DFT results

crystal; space group; functional; remark; result
Mg2Cu; No. 70; r2SCANh; -; "volume of the conventional unit cell 854.4 Å³; number of atoms in the cell 48; volume per atom 17.80 Å³"
hcp Ba; P63/mmc; DFT (PBEsol); -; "cell volume 115.6 Å³; number of atoms in the cell 2"
CdMg3SSe3; No. 160; PET-OMAD-S+D3(BJ) (machine-learned potential); -; "conventional cell volume (hexagonal axes) 597.0 Å³; number of formula units Z 3"
rock-salt SnTe; Fm-3m; DFT-LDA; -; "unit cell volume 240.1 Å³; number of atoms in the cell 8"
PdNiInBi; No. 99; DFT (PBEsol); -; "volume of the conventional unit cell 74.71 Å³; number of atoms in the cell 4; volume per atom 18.68 Å³"
ScFe2Ge2; No. 57; r2SCAN meta-GGA; -; "unit cell volume 289.8 Å³; number of formula units Z 4"
YScIr; No. 189; r2SCAN meta-GGA; -; "volume of the conventional unit cell 195.8 Å³; number of formula units Z 3"
barium fluosilicate; No. 225; PBEsol+D3; -; unit-cell volume (Z = 4) 620.3 Å³
BaPbCu2O4; No. 107; HSE06 hybrid DFT; -; "unit cell volume 245.1 Å³; number of atoms in the cell 16"
Bi4CrWO12; No. 5; r2SCAN+U; -; "conventional cell volume 511.2 Å³; number of atoms in the cell 36; volume per atom 14.20 Å³"
InGa2AlO6; P21/m; r2SCAN meta-GGA; -; "unit cell volume 221.4 Å³; number of formula units Z 2"
MnPd4Al3; No. 166; r2SCAN meta-GGA; -; "volume of the conventional unit cell (hexagonal axes) 345.4 Å³; number of atoms in the cell 24; volume per atom 14.39 Å³"
Pd2Ag6Au; No. 136; r2SCAN meta-GGA; -; "unit cell volume 300.4 Å³; number of formula units Z 2"
(NH4)3Zr2(SO4)F9·2H2O; No. 12; r2SCAN+rVV10; -; "unit cell volume 1288 Å³; number of formula units Z 4"
LiCuCl2; P4/mmm; SevenNet-l3i5 (machine-learned potential); -; unit cell volume (4 atoms) 67.12 Å³
SnZnHg2S4; No. 111; HISS+SOC; -; "unit-cell volume (8 atoms) 203.2 Å³; volume per atom 25.40 Å³"
Ta2VRe2; No. 107; r2SCAN meta-GGA; -; "unit cell volume 155.9 Å³; number of atoms in the cell 10"
SrPbHf2O6; No. 123; DFT (PBE); -; "volume of the unit cell 143.6 Å³; number of formula units Z 1"
La2WO6; Fddd; r2SCAN meta-GGA; -; cell volume V (Z = 16) 2065 Å³
BeZn3Se2Te2; No. 25; r2SCAN meta-GGA; -; unit cell volume (8 atoms) 192.7 Å³
Cd3MnS4; No. 25; r2SCAN meta-GGA; -; cell volume (8 atoms) 195.0 Å³
Ni2CuAl4; No. 139; PET-OMat-S (machine-learned potential); -; "conventional cell volume (Z = 2) 190.7 Å³; volume per atom 13.62 Å³"
Ba3CaHf2O8; No. 164; HSE06 hybrid DFT; -; "conventional cell volume 251.5 Å³; number of atoms in the cell 14; volume per atom 17.96 Å³"
RbKTl2S2; Pm; SevenNet-0 (machine-learned potential); doubtful: it relaxed to a cell whose proportions differ from the given one's by over 8%; "unit cell volume 216.2 Å³; number of formula units Z 1"